SrCa2Al2As4 (space group #12) was studied in r2SCAN meta-GGA, where its unit cell volume (18 atoms) equals 476.7 Å³.

Within r2SCAN meta-GGA, Er4PSe3 (space group #65) is found to have a unit-cell volume of 363.7 Å³, a number of formula units Z of 2 and a volume per atom of 22.73 Å³.

GaSnF7 (space group #4) was studied in r2SCAN+rVV10, where its unit cell volume equals 213.8 Å³ and its number of formula units Z equals 2.

Ti3N (space group R-3c) was studied in r2SCAN meta-GGA, where its conventional cell volume (hexagonal axes, 24 atoms) equals 330.2 Å³ and its volume per atom equals 13.76 Å³.

Within r2SCAN meta-GGA, HgGa4As4Se (space group #160) is found to have a volume of the conventional unit cell (hexagonal axes) of 716.7 Å³, a number of formula units Z of 3 and a volume per atom of 23.89 Å³.

Within GFN1-xTB (tight binding), SnSi7 (space group #146) is found to have a volume of the conventional unit cell (hexagonal axes) of 493.0 Å³ and a number of formula units Z of 3.

Within DFT (PBEsol), ordered Hg0.8Zn0.2Se (space group #160) is found to have a conventional cell volume (hexagonal axes) of 829.4 Å³, a number of atoms in the cell of 30 and a volume per atom of 27.65 Å³.

HfTiMoCo (space group #99) was studied in DFT (PBEsol), where its volume of the unit cell (Z = 1) equals 60.78 Å³.